- NaLiSe [F-43m]: AM05 unit cell volume 270.5 Å³, number of formula units Z 4
- NaInSiF₆ [P312, No. 149]: DFT-r2SCAN cell volume V (9 atoms) 145.2 Å³, volume per atom 16.14 Å³
- perovskite KNiF₃: LAK conventional cell volume (Z = 1) 64.95 Å³
- BaInAlTe₄ [P4/nbm, No. 125]: DFT-r2SCAN unit-cell volume 535.2 Å³, number of atoms in the cell 14
- LiPt3 [Pm-3m]: DFT-PBEsol cell volume (Z = 1) 55.99 Å³, volume per atom 14.00 Å³
- Sc2InN3 [I4/mmm]: DFT-PBEsol unit cell volume (12 atoms) 140.3 Å³
- LaRhAs [I41md]: SOGGA unit cell volume 253.7 Å³, number of atoms in the cell 12, volume per atom 21.14 Å³
- Li₆BN₃ [R-3m, No. 166]: DFT-r2SCAN unit-cell volume (hexagonal axes) 285.6 Å³, number of formula units Z 3
- HgPbS [P3m1]: DFT-PBEsol unit-cell volume 79.87 Å³, number of formula units Z 1, volume per atom 26.62 Å³
- AlInN₂ [Cm, No. 8]: DFT-r2SCAN unit cell volume 207.1 Å³, number of formula units Z 4
- MoIr [Cmmm]: DFT-HSE06 unit cell volume (Z = 4) 117.6 Å³
- MoSSe [P3m1, No. 156]: DFT (LDA) conventional cell volume (Z = 4) 217.7 Å³
- ordered Sn₀.₁₂₅Ge₀.₁₂₅Si₀.₇₅ [Pm, No. 6]: PET-MAD-S 1.6 (machine-learned potential) cell volume (8 atoms) 176.8 Å³, volume per atom 22.10 Å³
- MnGe [P4/mmm, No. 123]: DFT-r2SCAN unit cell volume 30.48 Å³, number of atoms in the cell 2
- Ba₂Mg₃Al [R-3m, No. 166]: HISS unit cell volume (hexagonal axes) 573.8 Å³, number of atoms in the cell 18, volume per atom 31.88 Å³
- NaLaTe2 [R-3m]: SCAN+rVV10 unit cell volume (hexagonal axes, 12 atoms) 410.4 Å³, volume per atom 34.20 Å³
- Au₄InSn [R3, No. 146]: PET-OMat-S (machine-learned potential) conventional cell volume (hexagonal axes) 371.5 Å³, number of atoms in the cell 18
- TiAg₅Hg [Pmma, No. 51]: DFT-r2SCAN unit-cell volume 498.7 Å³, number of formula units Z 4, volume per atom 17.81 Å³
- Mg₂SnPBr₃ [P4/mmm, No. 123]: PET-OMAD-S (machine-learned potential) conventional cell volume (Z = 1) 174.2 Å³, volume per atom 24.89 Å³
- TiS₂ [R-3m, No. 166]: vdW-DF3-opt2 volume of the conventional unit cell (hexagonal axes, 9 atoms) 184.0 Å³
- spinel Zr₃N₄: WC unit-cell volume 752.8 Å³, number of atoms in the cell 56
- Cu₂Al [Fm-3m, No. 225]: DFT-PBEsol volume of the conventional unit cell 177.2 Å³, number of formula units Z 4
- Mn₆Fe₁₇O₃₂ [P2/m, No. 10]: r²SCAN+U unit cell volume (Z = 1) 606.6 Å³
- LiMn₃O₆ [Pmn2₁, No. 31]: r²SCAN+U unit cell volume (Z = 2) 197.6 Å³, volume per atom 9.880 Å³